Calculated properties

[r2SCAN] Co2YAsN(112) surface (space group Cmcm), outermost layer CoAs, subsurface YCo: work function = 3.86 eV